Computed values

crystal  symmetry  method  result
orthorhombic V3Co6Zn2Ga intermetallic  Immm  PET-OMat-S (machine-learned potential)  cell volume 282.6 Å³; number of atoms in the cell 24; volume per atom 11.78 Å³
trigonal MgZn3S3Te  P3m1  PBE+D3(BJ)  cell volume 181.4 Å³; number of formula units Z 1
beta-CoAl  -  r2SCAN meta-GGA  cell volume (2 atoms) 22.51 Å³; volume per atom 11.25 Å³
tetragonal Hf3Pd intermetallic  P4/mmm  r2SCAN meta-GGA  volume of the conventional unit cell 79.68 Å³; number of atoms in the cell 4
KSi2P3  C2/c  r2SCAN-L  cell volume (Z = 16) 2154 Å³; volume per atom 22.44 Å³
hexagonal BaTi3Ga5 intermetallic  P6_3/mmc  r2SCAN meta-GGA  cell volume 375.7 Å³; number of atoms in the cell 18
triclinic SrCaMoTe4 (strontium calcium molybdenum telluride)  P-1  r2SCAN meta-GGA  cell volume V (28 atoms) 932.4 Å³; volume per atom 33.30 Å³
Ta5TiCN5  P3m1  SevenNet-0 (machine-learned potential)  volume of the unit cell (12 atoms) 131.3 Å³; volume per atom 10.94 Å³
tetragonal CaZn3O4 (calcium zinc oxide)  I-42m  MACE-MPA-0 (machine-learned potential)  volume of the unit cell (Z = 2) 217.6 Å³
monoclinic Mg5Fe2H12 (magnesium iron hydride)  Cm  r2SCAN meta-GGA  conventional cell volume (Z = 2) 312.4 Å³
Mn3Ir3Co3Pb2Si  Imm2  HSE12s  volume of the unit cell (24 atoms) 366.3 Å³
trigonal AgAuIn2 intermetallic  P-3m1  rSCAN  volume of the unit cell 90.80 Å³; number of formula units Z 1
Al2SiO5  Cmcm  DFT (PBEsol)  cell volume V (Z = 4) 298.1 Å³
orthorhombic CaPdSnGe (calcium palladium tin germanide)  Cmc2_1  r2SCAN meta-GGA  conventional cell volume 340.6 Å³; number of formula units Z 4
rhombohedral GaP (gallium phosphide)  R-3m  PBE+D3(BJ)  cell volume V (hexagonal axes) 248.6 Å³; number of formula units Z 6; volume per atom 20.72 Å³
mullite-type PrMn2O5  -  HSE06 hybrid DFT  unit cell volume 373.8 Å³; number of atoms in the cell 32